Computed values

Pmmn CuTe(001) on Pnma HfSi(001) by r²SCAN+rVV10 => work of separation (WoS) 1.67 J/m², shortest interatomic distance across the interface 2.56 Å, work function difference (film minus the substrate) 0.96 eV
ordered Hg₀.₅Zn₀.₅Se [I4̄2d], at a pressure of 4.5 GPa by HSE06 => lowest zone-center optical phonon frequency (negative if imaginary) 26.01 cm⁻¹